Computed values

TmNbO4 [C2/c]; r2SCAN; static permittivity: 20
BeZnSnSiP4 [#82], fixed BeCdSnSiP4 cell; r2SCAN; static permittivity: 12
LaCuSnS3 [P21/m], +2% biaxial strain in the (001) plane, other dimensions held; r2SCAN (remark: doubtful: it relaxed to a cell whose proportions differ from the given one's by over 8%); static permittivity: 18
wurtzite zinc(II) sulfide [#186]; r2SCAN+D3; static permittivity: 8; vs observed: ZnS (F-43m): static permittivity 8 (polycrystal, hot-pressed, at 8.5-12 GHz)